Li2InAlSe2S2 (space group C2) was studied in PBEsol, where its mean electronic relative permittivity equals 5.235 and its long-wavelength refractive index (mean over directions) equals 2.288.
Within r2SCAN, NaTlSeTe (space group I212121) (on the lattice of NaInSeTe) (remark: doubtful) is found to have a mean electronic relative permittivity of 6.824 and a long-wavelength refractive index (mean over directions) of 2.612.
Within PBEsol, the gallium aluminum arsenide GaAl2As3 (space group Cmc21) (remark: doubtful) is found to have a mean electronic relative permittivity of 10.53, a mean lattice thermal conductivity at 300 K of 28.96 W/(m K), a mean lattice thermal conductivity at 300 K with a single isotope of each element of 29.20 W/(m K) and a long-wavelength refractive index (mean over directions) of 3.246.
M'-YTaO4 (space group P2/c) was studied in EV93, where its mean electronic relative permittivity equals 4.451 and its long-wavelength refractive index (mean over directions) equals 2.110.
KRb3Br3ClF4 (space group Amm2) was studied in PBEsol, where its mean electronic relative permittivity equals 2.794 and its long-wavelength refractive index (mean over directions) equals 1.671.
NaLiTiTeO6 (space group R3) was studied in PBEsol, where its mean electronic relative permittivity equals 3.947, its long-wavelength refractive index (mean over directions) equals 1.987 and its birefringence (extraordinary less ordinary index) equals -0.411.
Within r2SCAN, Cs2AgRhCl6 (space group Fm-3m) (on the lattice of Cs2KRhCl6) (remark: doubtful) is found to have a mean electronic relative permittivity of 3.929 and a long-wavelength refractive index (mean over directions) of 1.982.
Within AM05, LiNbO2 (space group P63/mmc) is found to have a mean electronic relative permittivity of 8.515 and a long-wavelength refractive index (mean over directions) of 2.918.
Within PBEsol, BaPbS2 (space group Pm) (remark: doubtful) is found to have a mean electronic relative permittivity of 8.365 and a long-wavelength refractive index (mean over directions) of 2.892.